Computed values

According to DFT-r2SCAN, Fe2AgGe (space group P-3) has a volume of 14 Å³ per atom.

According to DFT-r2SCAN, Y₂Rh₂Si (space group Immm) has a density of 7.01 g/cm³, an energy above competing phases of 62 meV/atom, a cohesive energy of 5.73 eV/atom and a states at Fermi level of 0.68 per eV per atom.

According to DFT-r2SCAN, Co₂ZnB (space group C2/m) has a quadrupole coupling size (B) of 0.361 MHz and a highest NQR line (B) of 0.181 MHz.

According to DFT-r2SCAN, LaTaVGe2 (space group I-4m2) (remark: The state that began with all its spins parallel has lost its moments, and lies 21 meV per spin above this order in r2SCAN, which is far less than parallel spins do in the model. So its spins don't follow the model, and none of these values can be relied on) has a Curie Weiss temperature of -147 K.

At the HSE06 with r2SCAN's spin-orbit shift level, InSe on MoTe2 shows a calculated lower sheet's gap of 1.37 eV and a calculated upper sheet's gap of 2.39 eV.

According to DFT-r2SCAN, HfCu₂Au₈ (space group C2/m) has an interband ε2 (0.5 eV) of 64, an interband ε2 (0.75 eV) of 53, an interband ε2 (1 eV) of 46, an interband ε2 (1.25 eV) of 44, an interband ε2 (1.5 eV) of 36 and an interband ε2 (2 eV) of 20.

According to DFT-r2SCAN, Ba₂Mg₆AgAl (space group R3̄m) has a width of hyperbolic range of 0.00 eV and a mean interband ε2 from 800 to 2500 nm of 40.

At the DFT-PBEsol level, Nb₃IrPd₂ (space group P4/mmm) shows a lowest optical phonon at the zone centre (negative if imaginary) of 75.41 cm⁻¹.

At the HSE06 with spin–orbit coupling level, holes in Zn₂SnSiN₄ (space group I4̄) shows a highest power factor over relaxation time (300 K) of 46 ×10¹⁰ W/(m K² s), a highest power factor over relaxation time (600 K) of 87 ×10¹⁰ W/(m K² s) and a highest power factor over relaxation time (900 K) of 99 ×10¹⁰ W/(m K² s).

At the r2SCAN+rVV10 level, BeP₂ (space group I4₁/amd) shows a volume of 16 Å³ per atom.

According to HSE03, In₄BSb₅ (space group Imm2) (under biaxial strain of +1% in the (001) plane, other dimensions fixed) has a calculated band gap of 0.0 eV.

According to HSE06 with spin–orbit coupling, electrons in CdIn₂SiAs₄ (space group I4̄2m) has a Seebeck coefficient at 300 K (doping 1e+18 per cm³) of -154 μV/K and a Seebeck coefficient at 300 K (doping 1e+19 per cm³) of -47 μV/K.

At the DFT-r2SCAN level, TiAl2 (space group Cmmm) (at 600 K) shows a median free path (heat carriers) of 12 nm, a median speed (heat carriers) of 3.6 km/s and a median lifetime (heat carriers) of 4.1 ps.

According to r2SCAN+rVV10, pyrite-type MgTe₂ (space group Pa3̄) (absolute temperature 300 K) has a cubic forces at classical thermal displacements percent of harmonic of 21, a four phonon percent of heat carrying phonons scattering of 22 and a tunnelling percent of conductivity of 2.

According to DFT-r2SCAN, CsH₂ClF₈ (space group P1̄) has a distance to the next valence band of 1.37 eV.

According to DFT-r2SCAN, NaEuPt₂P₂ (space group P6₃/mmc) has a resistivity times mean free path along worst axis of 33.2 ×10⁻¹⁶ Ω m² and a spin polarisation of current of -37 %.

According to r2SCAN+rVV10, the (100) surface of Ba3SiO (space group Pnma) (ending in 2 Ba over Si, from the bulk band edges) (remark: The ionisation energy lies outside the usual range, so it may be wrong) has a surface ionization energy of 1.8 eV.

As measured, undoped Cu2ZnSnSe4 (tetragonal, I-4) has a band gap of 1.0 eV. At the DFT-HSE06 level, a sodium dopant on a tin site in kesterite Cu₂ZnSnSe₄ (1 of 4 replaced) shows a calculated widest gap near the Fermi level of 0.502 eV and a calculated gap between filled and empty levels of 0.000 eV.

According to r2SCAN+rVV10, CsRbZnBr₄ (space group P2₁/m) (remark: without LO-TO splitting) has a highest zone-center phonon frequency of 230 cm⁻¹.

According to r2SCAN with spin–orbit coupling, CoPd₉Au₂ (space group P4/mmm) has a spin magnetisation of 0.29 T.

According to DFT-r2SCAN, Sr₆YGa(BO₃)₆ (space group R3̄) has a mean Bader charge (Sr) of 1.66 e, a mean Bader charge (Y) of 2.29 e, a mean Bader charge (Ga) of 2.05 e, a mean Bader charge (B) of 2.39 e and a mean Bader charge (O) of -1.59 e.

According to Eliashberg theory (on r2SCAN's linear response, with PBEsol's spin-orbit correction), Sc₃SnN₂ (space group P6₃/mmc) has a Sommerfeld coefficient γ in r2SCAN, with any correction for spin-orbit coupling of 3.55 mJ/(mol K²), a superconducting temperature by anisotropic Eliashberg theory in r2SCAN, with any correction for spin-orbit coupling of 0.0 K, an electron-phonon coupling λ of 0.17, a superconducting temperature by isotropic Eliashberg theory of 0.0 K, a product of λ and the phonons' mean square energy in r2SCAN, with any correction for spin-orbit coupling of 245 meV² and a logarithmic mean energy of the phonons that couple in r2SCAN, with any correction for spin-orbit coupling of 27.9 meV.

According to HSE06 with spin–orbit coupling, Ba₂ZnAs₂ (space group Ibam) has a undoped Seebeck coefficient with scattering by density of states (600 K) of -732 μV/K and a undoped Seebeck coefficient with scattering by density of states (900 K) of -426 μV/K.

At the r2SCAN+rVV10 level, C2H2Cl2Cu2N3 (space group Pnna) shows an energy above hull of 143 meV/atom, a cohesive energy of 4.36 eV/atom and a density of 3.12 g/cm³.